Calculated properties

r²SCAN run on rhombohedral NaN3, relaxed from R3m finished: volume per atom = 14.2 Å^3/atom
r²SCAN+rVV10 run on NaSnP (P3m1) finished: density ρ = 3.77 g/cm3, decomposition energy ΔE_d (compound minus competing phases) = 8 meV/atom, cohesive energy = 3.10 eV/atom